GGA-PBEsol gives rhombohedral NaN3 a unit-cell volume (hexagonal axes) of 176.0 Å³ and a number of formula units Z of 3. r2SCAN+U gives MnFeF4 (space group P21/c) a unit cell volume (12 atoms) of 152.8 Å³ and a volume per atom of 12.73 Å³. PET-MAD-S 1.6 (machine-learned potential) predicts that monoclinic Pb2Zr3O8 (space group C2/m) has a unit cell volume (26 atoms) of 419.6 Å³. r2SCAN+rVV10 gives rhombohedral La8Ir3PdTe4 (space group R-3m) a cell volume (hexagonal axes) of 1449 Å³ and a number of formula units Z of 3.